DFT results

Q: What does PBEsol + spin-orbit coupling give for InPtTh (space group P-62m)?
A: The ρ_a(300 K) is 69 μΩ·cm and the ρ (I ∥ c) at 300 K is 33 μΩ·cm.

Task: estimate the r2SCAN result for AlAgSiS4 (space group I-4).
Answer: strongest IR peak position 434 cm⁻¹, integrated molar absorption coefficient of the strongest IR band 981 km/mol, total infrared absorption intensity 2973 km/mol and ω_LO,max 560 cm⁻¹

Task: estimate the r2SCAN + spin-orbit coupling result for electrons in 3R-WSe2 (space group R3m) (remark: The undoped crystal's own electrons and holes change the coefficient by 10 μV/K or more up to 10¹⁸ per cm³ at 900 K, and the second set's often at heavier doping and lower temperature too. Those values hang on the gap, and on giving electrons and holes the same relaxation time. r2SCAN usually makes a gap too narrow. HSE06 gives these bands a gap of 1.36 eV).
Answer: thermoelectric power at 900 K and a carrier density of 1e+18 cm⁻³ -644 uV/K, thermoelectric power at 900 K and a carrier density of 1e+19 cm⁻³ -504 uV/K, thermoelectric power at 900 K and a carrier density of 1e+20 cm⁻³ -314 uV/K and thermoelectric power at 900 K and a carrier density of 1e+21 cm⁻³ -160 uV/K

Task: estimate the r2SCAN result for a dilute O solute on C's site in Cr3C (space group Pnma) (remark: with a chemical potential of -0.01 eV for the replaced atom).
Answer: solution enthalpy referenced to the pure solute element -0.61 eV